Computed values

crystal & space group & method & unit cell volume [Å³] & number of formula units Z & volume per atom [Å³] \\
\hline
C$_{6}$H$_{6}$In$_{2}$F$_{2}$O$_{4}$ & P$\bar{1}$ & PET-OMat-S+D3(BJ) (machine-learned potential) & 220.8 & 1 & 11.04 \\